Task: estimate the r2SCAN result for ordered Hg$_{0.4}$Zn$_{0.6}$S$_{0.4}$Se$_{0.6}$ (space group R3m) (fixed Cd$_{2}$Zn$_{3}$S$_{2}$Se$_{3}$ cell).
Answer: wavenumber of the lowest-lying optical phonon at the Brillouin zone centre (negative if imaginary) 19.26 cm^-1